Calculated properties

| formula | symmetry | method | DOS at the Fermi level (SOC included) [per eV per atom] |
|---|---|---|---|
| Pt2PaLi2 | R-3m | DFT-r2SCAN | 0.65 |